Simulation summary

| Formula | Symmetry | measured | Functional | Result |
|---|---|---|---|---|
| B2 Mn1 Mo2 | No. 127 | - | r2SCAN | incompressibility 277 GPa |
| Na2AlSi3O8(OH) | P-1 | density = 2.51 g/cm³ (ussingite, calculated from X-ray cell) | r2SCAN | E_above_hull 0.0 meV/atom; cohesive energy (E_coh) 5.73 eV/atom; crystal density 2.53 g/cc |
| Mg1 Pd4 Sb2 Sr1 | No. 166 | - | r2SCAN | DOS at EF 0.39 per eV per atom |
| Ca2 Mg4 Pd3 Pt1 | No. 38 | - | PBEsol | density of states N(E) averaged over approximately EF ± 0.4 eV 0.364 states/eV per atom; isotropic shear modulus μ (Hill approximation) 23.88 GPa; polycrystalline Young's modulus (Hill) 64.23 GPa; highest zone-center phonon frequency of the computed cell 335.1 cm⁻¹; formation energy referenced to the I4/mmm phases of CaMg₂Pt₂ and CaMg₂Pd₂ -0.902 meV/atom; polycrystalline Poisson's ratio ν (Hill average) 0.345 |
| ScAg2Sn | P4/mmm | - | r2SCAN | incompressibility 87 GPa |
| Y2ScRhGa3Sn2 | Amm2 | - | r2SCAN | imaginary dielectric function ε2 (interband only) at 0.5 eV 19; imaginary dielectric function ε2 (interband only) at 0.75 eV 13; imaginary dielectric function ε2 (interband only) at 1 eV 18; imaginary dielectric function ε2 (interband only) at 1.25 eV 24; imaginary dielectric function ε2 (interband only) at 1.5 eV 30; imaginary dielectric function ε2 (interband only) at 2 eV 21 |
| Al1 Co5 La12 | No. 12 | - | r2SCAN | logarithmic derivative of the magnetic moment with respect to volume 2.48 |
| Ag1 S2 Yb1 | No. 141 | - | r2SCAN | net magnetic moment μ 0.17 μB/atom |